Simulation summary

r2SCAN run on Co3Ni5 (space group Cmmm) finished: site magnetic moment (max.) = 2.03 μB, μ_0M_s = 1.28 T, magnitude of the spin polarisation of the Fermi-level density of states = 66 %, energy advantage of parallel spin alignment over the best alternative arrangement = 96 meV per magnetic atom
r2SCAN+U run on monoclinic MnLi2AsO6 (space group C2) finished: average volume per atom = 9.8 Å³/atom
r2SCAN, with HSE06's ε∞ run on tetragonal NbGdO4 finished: low-frequency dielectric constant = 18.0
r2SCAN+U run on trigonal NiGeTeO6 (space group P-31c), at 300 K finished: median free path of the heat carriers = 59 nm, median group velocity of heat-carrying phonons = 3.5 km s⁻¹, median τph (heat carriers) = 15 ps
HSE06 run on orthorhombic K2Na(CO3)(HCO3)·2H2O(010) slab (space group Pnma), K termination above O, from the bulk band edges finished: CBM depth below vacuum = -0.52 eV
r2SCAN+U run on Mn3Al2Si3O12 (space group Ia-3d), at 600 K finished: cubic-to-harmonic force ratio in percent at classical thermal displacements = 17, % of heat-carrying phonon scattering from 4ph processes = 14, percentage of lattice thermal conductivity from wave-like tunnelling = 54
PBEsol run on cubic GaCo4Ti (space group F-43m), on the lattice of LuCo4Ga (remark: doubtful) finished: mean density of states in a window of roughly ±0.2 eV centred on EF = 1.406 states/eV per atom, spin polarization near EF = -47.73 %, maximum spin magnetic moment on a single atom = 1.116 μB
r2SCAN run on monoclinic Zn3Ag2Mg2 (space group C2/m) finished: CIE 1976 lightness = 88, CIELAB a* (+ red, − green) = 2, CIE b* = 1, C*ab = 2
r2SCAN run on orthorhombic Sn6FeSc2 (space group Cmmm) finished: density of states at the Fermi level with spin-orbit coupling = 0.36 per eV per atom
HSEsol run on Sc6MgZnO2 (space group Fm-3m), +1.6% biaxial strain in the (110) plane, other dimensions held finished: theoretical energy band gap = 0.00 eV
PBEsol run on cubic Al16Pt7Ti6 (space group Fm-3m), Au at the Pt position (site 1 of 2), 1 in 7 finished: mean density of states in a window of roughly ±0.4 eV centred on EF = 0.353 states/eV per atom
HSE06+SOC run on monoclinic Sc2Se3 (space group C2/m), negative charge carriers (e⁻) finished: Seebeck coefficient at 900 K and a carrier concentration of 1e+18 cm⁻³ = -645 μV K⁻¹, Seebeck coefficient at 900 K and a carrier concentration of 1e+19 cm⁻³ = -449 μV K⁻¹, Seebeck coefficient at 900 K and a carrier concentration of 1e+20 cm⁻³ = -256 μV K⁻¹, Seebeck coefficient at 900 K and a carrier concentration of 1e+21 cm⁻³ = -91 μV K⁻¹
r2SCAN+U shifted to the HSE06 gap run on Cs2LiCeI6 (space group Fm-3m) finished: optical absorption edge at 10 μm⁻¹ (direct transitions only) = 5.81 eV, α_dir(589 nm) = 0.00 per μm, limiting efficiency of a 0.5-micrometre-thick solar cell based on the direct absorption spectrum = 0.0 %
r2SCAN run on Zr4PN3 (space group P63/mmc) finished: average Bader charge of Zr = 1.88 e, average Bader charge of P = -1.61 e, average Bader charge of N = -1.96 e
PBEsol+DMFT run on orthorhombic Ni3Pt2Fe (space group Pmmm), at 4 GPa finished: maximum dynamically screened moment of a d shell in the paramagnetic state = 2.568 μB, maximum instantaneous local moment of a d shell = 2.794 μB
r2SCAN+U run on T′-Pr2CuO4 (space group I4/mmm) finished: average Bader charge of Pr = 2.18 e, average Bader charge of Cu = 1.03 e, average Bader charge of O = -1.35 e